Q: What does r²SCAN give for monoclinic K$_2$SnF$_8$ (potassium tin fluoride) [C2/m]?
A: The enthalpy of formation is -2.4 eV per atom.

Task: estimate the SevenNet-l3i5 (machine-learned potential) result for tetragonal ordered TiTa$_{0.5}$Nb$_{0.5}$NiSi$_5$ [I4/mmm].
Answer: enthalpy of formation -0.4 eV per atom

Q: What does r²SCAN give for orthorhombic TiGeSi [Cmcm]?
A: The enthalpy of formation is -0.5 eV per atom.

Task: estimate the r2SCAN+rVV10 result for tetragonal ScTh$_2$O$_2$S$_3$ [I4/mmm].
Answer: enthalpy of formation -3.0 eV per atom

Q: What does r2SCAN+rVV10 give for monoclinic C$_{10}$H$_{18}$N$_2$O$_7$ [Pc]?
A: The enthalpy of formation is -0.5 eV per atom.

Q: What does LDA give for Ti3Mn2Fe [P4/mmm] (remark: doubtful: it includes the strain energy of another functional's geometry)?
A: The enthalpy of formation is -0.4 eV per atom.

Q: What does r²SCAN give for rhombohedral GaAu$_2$Sb (gallium gold antimonide) [R$\bar{3}$m]?
A: The enthalpy of formation is -0.1 eV per atom.

Task: estimate the r²SCAN result for hexagonal intermetallic BaPd$_5$ [P6/mmm].
Answer: enthalpy of formation -0.4 eV per atom